Calculated properties

1. Hf<sub>2</sub>BiNaO<sub>6</sub> [I-42m, tetragonal]: MACE-MPA-0 (machine-learned potential) cell volume (20 atoms) 269.3 Å³